First-principles data

Q: What does PBEsol, with the gap widened to HSE06's give for 2H-AuAlO₂ (carriers: holes)?
A: The electronic dielectric constant with a scissor shift to the HSE06 band gap is 7.2 and the ε_static (Eg widened to the HSE06 value) is 11.5.

Task: estimate the PBEsol, with the gap widened to HSE06's result for Si₂BP (I4̄2d, no. 122).
Answer: electronic dielectric constant with a scissor shift to the HSE06 band gap 10.1 and ε_static (Eg widened to the HSE06 value) 11.7